{"formula": "MoTi", "sg": "Cmmm", "xc": "r2SCAN", "optical absorption per unit volume of a small spherical particle in water between 400 and 700 nm [μm²/μm³]": 13, "optical absorption per unit volume of a small spherical particle in water between 700 and 1350 nm [μm²/μm³]": 3.9}